Simulation summary

sodium indate (R$\bar{3}$m, No. 166) by PET-OMat-S (machine-learned potential) -> unit cell volume (hexagonal axes, 12 atoms) 154.9 Å³
niobium dioxide (R3m, No. 160) by vdW-DF2 -> unit cell volume (hexagonal axes, Z = 3) 119.7 Å³, volume per atom 13.30 Å³
In (Im-3m) by r²SCAN -> volume of the unit cell 53.24 Å³, number of atoms in the cell 2
ordered Mg$_{0.4}$Hg$_{0.4}$Zn$_{0.2}$Se (R3m, No. 160) by BLYP+D3 -> unit cell volume (hexagonal axes, 30 atoms) 790.6 Å³